Simulation summary

We ran r2SCAN on rhombohedral SrNi2Pt intermetallic in No. 166 and found that its ε″ (interband, 0.5 eV) is 39, its ε″ (interband, 0.75 eV) is 62, its ε″ (interband, 1 eV) is 32, its ε″ (interband, 1.25 eV) is 24, its ε″ (interband, 1.5 eV) is 16 and its ε″ (interband, 2 eV) is 11. When SrCaMgSbAs in Cmc21 is calculated with r2SCAN+rVV10, the density-of-states mass of conduction electrons is 0.49 mₑ, the conduction band effective density of states Nc at 300 K is 8.6e+18 cm⁻³, the splitting between the lowest and second-lowest conduction bands is 0.89 eV, the hole effective mass mh* is 0.57 mₑ, the hole DOS effective mass is 0.63 mₑ and the VB effective density of states at 300 K is 1.3e+19 cm⁻³. When TaAl in Cmcm is calculated with r2SCAN, the λ at the reflectance dip is 480 nm and the reflectivity at the dip is 47 %. When orthorhombic K2NaFeO3 (potassium sodium iron oxide) in No. 67 is calculated with r2SCAN+U, the first-neighbor distance r(Fe–O) is 1.86 angstrom, the first-neighbor distance r(Na–O) is 2.31 angstrom and the first-neighbor distance r(K–O) is 2.75 angstrom. When trigonal YScIrO6 (yttrium scandium iridium oxide) in No. 163 is calculated with r2SCAN, the Weiss constant θ is -259 K. We ran r2SCAN on trigonal Rb3LiPu2O9 (rubidium lithium plutonium oxide) in No. 164 and found that its magnetic moment is 0.00 μB per atom. When a neutral gallium vacancy defect in trigonal ZrAuGa intermetallic in No. 156 (54-atom supercell, referenced to the pure elements) is calculated with MACE-MPA-0 (machine-learned potential), the E_form is 2.07 eV. When orthorhombic CdBeS2 (cadmium beryllium sulfide) in No. 26 is calculated with r2SCAN, the average vibrational frequency of the cadmium atoms is 105 cm⁻¹, the average vibrational frequency of the beryllium atoms is 449 cm⁻¹ and the average vibrational frequency of the sulfur atoms is 267 cm⁻¹. When the (11-1) facet of monoclinic Sc2V3O8 (scandium vanadium oxide) in No. 12 is calculated with r2SCAN, the surface energy σ is 1.05 J/m^2. When the (110) facet of tetragonal Hf2MoIn intermetallic in No. 123 (4.8 Å thin film) is calculated with r2SCAN, the average nearest-neighbor distance is 2.780 angstrom, the distance between the top and bottom atomic planes of the slab is 2.763 angstrom and the minimum interatomic distance is 2.679 angstrom. When rhombohedral Pb3GeBr8 in No. 166 is calculated with HSE06, the computed minimum vertical gap between the valence and conduction bands is 2.87 eV, the computed band-gap energy (incl. SOC) is 2.67 eV and the computed minimum direct band gap with spin-orbit coupling is 2.77 eV. When orthorhombic Au2SrBa4S4O4 in No. 71 is calculated with PBEsol, the V/N is 22.1 Å^3/atom. When monoclinic Sc8NiZn2 intermetallic in No. 12 is calculated with r2SCAN, the volume dependence of the magnetic moment, ∂ln m/∂ln V is 0.84 and the modulus of hydrostatic compression is 69.7 GPa. When rhombohedral Li4Tm3YSe8 (lithium thulium yttrium selenide) in No. 166 is calculated with r2SCAN, the hole eff. mass (ab plane) is 1.7 mₑ and the mh* along c is 0.37 mₑ. When triclinic ordered HfTiTe1.5Se1.5 in No. 2 ((2+2) SL) is calculated with r2SCAN, the magnetic moment is 0.15 μB per atom. When rhombohedral Ba3Mg2In7 intermetallic in No. 166 is calculated with r2SCAN, the first-neighbor distance r(Mg–In) is 3.01 angstrom, the shortest In–In distance is 3.14 angstrom, the first-neighbor distance r(Ba–In) is 3.69 angstrom and the first-neighbor distance r(Ba–Mg) is 3.71 angstrom. We ran r2SCAN on orthorhombic KAgY2F8 (potassium silver yttrium fluoride) in No. 47 and found that its Vzz(Y) is 3.07 ×10²¹ V/m² and its quadrupole asymmetry parameter for yttrium is 0.07. We ran r2SCAN on trigonal PtAgAsO6 in No. 163 and found that its shear elastic modulus is 35.8 GPa, its Young's modulus of elasticity is 97.8 GPa, its lateral contraction ratio ν is 0.37, its crystal density is 7.75 g/cm3, its modulus of hydrostatic compression is 105 GPa and its universal anisotropy index (5G_V/GR + KV/KR − 6) is 7.4. When rhombohedral NaPb2InCl6 (sodium lead indium chloride) in No. 146 is calculated with r2SCAN+rVV10 shifted to the HSE06 gap, the direct absorption edge (α = 1 μm⁻¹) is 3.46 eV, the computed absorption edge offset above Eg is 0.04 eV, the direct absorption edge (α = 10 μm⁻¹) is 3.58 eV, the linear absorption coefficient (direct transitions, 589 nm) is 0.00 per μm and the maximum theoretical PV efficiency for a 0.5-micrometer-thick absorber (direct absorption only) is 1.4 %. We ran r2SCAN+U+rVV10 on trigonal KPbMn2Br8 (potassium lead manganese bromide) in No. 147 and found that its net magnetization is 0.27 T and its spin polarization at the Fermi level is 100 %. When tetragonal VW5Al2 intermetallic in No. 115 is calculated with r2SCAN, the N_3d(EF) of V in states/(eV·V atom) is 0.60, the N_5d(EF) of W in states/(eV·W atom) is 0.32 and the N_3p(EF) of Al in states/(eV·Al atom) is 0.099. We ran r2SCAN on tantalum on the zirconium site adjacent to magnesium on the zirconium site in m-ZrO2 and found that its charge-state transition level (-/2-) referenced to the VBM is 4.23 eV. We ran r2SCAN on triclinic ordered CuIn0.5Al0.5SeS in No. 1 (at T = 300 K) and found that its 100 × F_cubic/F_harmonic at classical thermal displacements is 21, its four-phonon percentage of the total scattering rate of heat-carrying phonons is 12 and its percentage contribution of tunneling to thermal conductivity is 2. We ran r2SCAN on tetragonal Ta4CuP (tantalum copper phosphide) in No. 124 and found that its λ at the reflectance dip is 670 nm and its reflectivity at the dip is 54 %. We ran r2SCAN on tetragonal HfRhIr2 intermetallic in No. 123 and found that its quadrupole asymmetry parameter for hafnium is 0.00, its Vzz(Rh) is -2.57 ×10²¹ V/m² and its quadrupole asymmetry parameter for rhodium is 0.00. Experiment gives GaAgSiSe4 (orthorhombic) a band gap of 2.42 eV (100 K). We ran TASK on tetragonal GaAgSiSe4 in No. 82 and found that its computed band gap is 2.88 eV. We ran r2SCAN+rVV10 on orthorhombic GeO in No. 31 (at T = 600 K) and found that its κL along a in a single 100 nm grain is 8.1 W/mK, its b-axis κph within one 100 nm crystallite is 1.1 W/mK and its single-grain lattice thermal conductivity κl (c axis, 100 nm grain) is 3.4 W/mK. When ZnSi8S in R3m is calculated with evGW0 from r2SCAN, the minimum direct band gap (evGW0) is 1.74 eV. When wurtzite ZnO in No. 186 (applied [1-100]–[11-20] shear of +3%) is calculated with PET-OMat-S (machine-learned potential), the softest optical mode frequency at q = 0 (negative if unstable) is 95.26 cm⁻¹. We ran r2SCAN shifted to the HSE06 gap on tetragonal CuMg2AlSe4 (copper magnesium aluminum selenide) in No. 121 and found that its computed absorption edge offset above Eg is 0.13 eV, its direct absorption edge (α = 10 μm⁻¹) is 3.78 eV, its linear absorption coefficient (direct transitions, 589 nm) is 0.00 per μm and its maximum theoretical PV efficiency for a 0.5-micrometer-thick absorber (direct absorption only) is 6.5 %. We ran HSE06 on rhombohedral Rb3Bi3UTe8 (rubidium bismuth uranium telluride) in No. 166 and found that its computed minimum vertical gap between the valence and conduction bands is 2.00 eV. We ran r2SCAN on orthorhombic LaPdCu4 intermetallic in No. 65 and found that its softest optical mode frequency at q = 0 (negative if unstable) is 56.08 cm⁻¹.